{"compound": "cubic Y4C3", "space_group": "I-43d", "system": "(110) slab, terminated by a half layer of Y, with Y beneath, from the bulk band edges", "method": "HSE06", "CBM depth below vacuum [eV]": 2.2}
{"compound": "monoclinic ordered CuBSe0.5S1.5", "space_group": "C2", "system": "(11-1) slab, Se-terminated, with CuB beneath, from the bulk band edges", "method": "HSE06", "CBM depth below vacuum [eV]": 3.2}
{"compound": "rhombohedral C8H2Cu2O6", "space_group": "R-3", "system": "(11-20) slab, Cu-terminated, with O beneath, from the bulk band edges", "method": "r2SCAN+rVV10", "CBM depth below vacuum [eV]": 4.8}
{"compound": "triclinic V2Te2O7F2", "space_group": "P-1", "system": "(010) slab, O-terminated, with F beneath, from the bulk band edges", "method": "HSE06", "CBM depth below vacuum [eV]": 4.0}
{"compound": "PdNiF6", "space_group": "R-3", "system": "(11-20) surface, 4.9 Å film", "method": "r²SCAN", "CBM depth below vacuum [eV]": 7.5}
{"compound": "WP3O9", "space_group": "Cc", "system": "(10-1) surface, ending in P over O, from the bulk band edges", "method": "r2SCAN+U", "CBM depth below vacuum [eV]": 1.7}
{"compound": "orthorhombic SrGe2", "system": "(100) slab, Sr-terminated, with Ge beneath, from the bulk band edges", "method": "r²SCAN", "CBM depth below vacuum [eV]": 2.8}
{"compound": "orthorhombic Cu2SiSe2S", "space_group": "Cmc21", "system": "(100) slab, Se-terminated, with Cu beneath, from the bulk band edges", "method": "HSE06", "CBM depth below vacuum [eV]": 3.5}
{"compound": "monoclinic NaTaOCl4", "space_group": "C2/m", "system": "sheet, 2-layer", "method": "MVS", "remark": "doubtful: the cells may differ in a second way, such as a distortion that only some of them made, so their differences needn't come from the stated change", "CBM depth below vacuum [eV]": 4.8}
{"compound": "CsScCdCl6", "space_group": "P312", "system": "(11-20) surface, 13.3 Å film", "method": "HSE06", "CBM depth below vacuum [eV]": 3.3}
{"compound": "triclinic NiV2Te2O10", "space_group": "P-1", "system": "(010) slab, Te-terminated, with O beneath, from the bulk band edges", "method": "HSE06", "CBM depth below vacuum [eV]": 4.6}
{"compound": "tetragonal CaZrV2O8", "space_group": "I-4m2", "system": "(100) slab, thickness t = 10.5 Å", "method": "SG4", "CBM depth below vacuum [eV]": 4.7}